Calculated properties

According to UppASD on a fit to orders in HSE06, SrYCuFeO$_{5}$ (#99) (couplings: orders-hse06, transition: Néel, kelvin: 300) has a maximum spin-wave frequency at 300 K of 76.0 THz, a line width Δν of the topmost magnon mode at 300 K of 4.0 THz and a T_N used for spin dynamics of 686 K.